{"compound": "Mg8Pt2Ni", "space_group": "C2/m", "system": "(110) surface, 12.8 Å film", "method": "DFT (PBEsol)", "density of states within about 0.2 eV of the Fermi energy [states/eV per atom]": 0.398}
{"compound": "Hf2ZnCd", "space_group": "P4/mmm", "method": "DFT (r2SCAN)", "remark": "doubtful: the average over energy may be far from the value at the Fermi level itself, and can even change the other way", "density of states within about 0.2 eV of the Fermi energy [states/eV per atom]": 0.750}
{"compound": "cubic TiPdNiSi", "space_group": "#216", "method": "OFR2", "density of states within about 0.2 eV of the Fermi energy [states/eV per atom]": 0.612, "average Fermi velocity [10⁵ m/s]": 3.249}
{"compound": "hexagonal CaAuSb", "space_group": "#186", "method": "r²SCAN-L", "remark": "doubtful: the average over energy may be far from the value at the Fermi level itself, and can even change the other way", "density of states within about 0.2 eV of the Fermi energy [states/eV per atom]": 0.034}
{"compound": "tetragonal Au₅Sn₄", "space_group": "#87", "method": "WC", "density of states within about 0.2 eV of the Fermi energy [states/eV per atom]": 0.415}
{"compound": "monoclinic BaAg₂GeSe₃S", "space_group": "#8", "system": "+0.75% (010) biaxial strain", "method": "DFT (PBEsol)", "density of states within about 0.2 eV of the Fermi energy [states/eV per atom]": 0.010, "E_strain [meV/atom]": 0.564, "average in-plane normal stress (+ tensile, − compressive) [GPa]": 0.523}
{"compound": "hexagonal Mo₄AuGeC₂", "space_group": "#187", "system": "uniaxial strain ∥ [112̄0]: -1.6%", "method": "MS0", "density of states within about 0.2 eV of the Fermi energy [states/eV per atom]": 0.543}
{"compound": "orthorhombic PdCrO₄", "space_group": "#65", "method": "r²SCAN+rVV10", "density of states within about 0.2 eV of the Fermi energy [states/eV per atom]": 0.390, "spin polarization ratio near the Fermi energy [%]": 94.12, "largest on-site spin moment [μ_B]": 2.134}
{"compound": "monoclinic Ba₂WAuO₆", "space_group": "#12", "method": "DFT (PBEsol)", "density of states within about 0.2 eV of the Fermi energy [states/eV per atom]": 0.240}
{"compound": "monoclinic Sr₂TiNbO₆", "space_group": "#12", "method": "PBEsol+SOC", "density of states within about 0.2 eV of the Fermi energy [states/eV per atom]": 0.205}
{"compound": "orthorhombic CoTaMo₄", "space_group": "#65", "method": "DFT (PBEsol)", "density of states within about 0.2 eV of the Fermi energy [states/eV per atom]": 1.020, "spin polarization ratio near the Fermi energy [%]": 4.74, "largest on-site spin moment [μ_B]": 1.348}
{"compound": "Co2SnGe2", "space_group": "P-3m1", "method": "HSE12s+SOC", "density of states within about 0.2 eV of the Fermi energy [states/eV per atom]": 0.352}